Simulation summary

Crystal & Space group & Functional & Remark & Total spin moment [μB/formula unit] \\
\hline
Mn5Co6Al & P-3m1 & DFT-r2SCAN & the magnetic order is undecided & 20.01 \\
orthorhombic NiIrGe$_2$ & #26 & DFT-r2SCAN & - & 0.00 \\
Mg2Rh5SiB2 & P4/mbm & DFT-r2SCAN & - & 0.00 \\
LiSrCa4BiS2F10 & I4mm & r2SCAN+rVV10 & - & 0.00 \\
tetragonal LaCoSnN & #129 & DFT-PBEsol & - & 0.31 \\
defect chalcopyrite mercury gallium telluride & - & HSEsol & - & 0.00 \\
orthorhombic LaPt$_5$Ge$_2$ & #71 & DFT-r2SCAN & - & 0.00 \\
CsLi2TlSiO4 & Ima2 & r2SCAN+rVV10 & - & 0.00 \\
trigonal Cs$_3$InV$_2$O$_8$ & #164 & DFT-r2SCAN & - & 0.00 \\
tetragonal Mg$_3$Ir$_5$B$_2$ & #127 & DFT-PBE & - & 0.00 \\
tetragonal LaMoSbO$_6$ & #113 & r2SCAN+D4 & - & 0.00 \\
ErPdPb & P-62m & DFT-r2SCAN & 4f moments left out & 0.00 \\
cubic Ni$_5$SiO$_8$ & #216 & r2SCAN+U & - & 4.00 \\
VBSbO & P4/nmm & MS2 & another spin order may be lower & 2.76 \\
monoclinic YAl$_3$O$_6$ & #7 & DFT-r2SCAN & - & 0.00 \\
monoclinic K$_2$MoO$_3$S & #12 & r2SCAN+rVV10 & - & 0.00 \\